Calculated properties

formula & space group & system & method & out-of-plane strain normal to (0001) [%] \\
\hline
LaY2NC2 & P-3m1 & +1% biaxial strain in the (0001) plane & r2SCAN meta-GGA & -0.657 \\
LaBr₂ & R3m & +2.4% biaxial strain in the (0001) plane & r2SCAN+D3(BJ) & -1.739 \\
UFe3B2 & P6/mmm & +3% biaxial strain in the (0001) plane & r2SCAN meta-GGA & -1.713 \\
Nb₂Re₂S₅Te₃ & P3m1 & -1% biaxial strain in the (0001) plane & r2SCAN+D3(BJ) & 0.672 \\
MgLa2GeO6 & R-3 & -3% biaxial strain in the (0001) plane & HSE06 hybrid DFT & 1.900 \\
In₃Al₂N₂As₃ & R3m & +1.2% biaxial strain in the (0001) plane & r2SCAN meta-GGA & -0.700 \\
Ca₂PdAu₃In₂ & P3m1 & +2% biaxial strain in the (0001) plane & r2SCAN meta-GGA & -1.727 \\
Al₅C₃N & P6₃mc & -2% biaxial strain in the (0001) plane & r2SCAN meta-GGA & 0.635 \\
ZnRhF₆ & R3̄ & +2.4% biaxial strain in the (0001) plane & r2SCAN meta-GGA & -1.717 \\
YNi₂Ga & P6₃/mmc & -4.5% biaxial strain in the (0001) plane & r2SCAN meta-GGA & 4.670 \\
In₄GaPAs₄ & R3m & +1.5% biaxial strain in the (0001) plane & r2SCAN meta-GGA & -0.814 \\
SnGe & P3̄m1 & +1.6% biaxial strain in the (0001) plane & r2SCAN meta-GGA & -0.749 \\